DFT results

crystal, space group, functional, energy of formation [eV per atom]
CuIn, Pmma, r²SCAN+rVV10, 0.08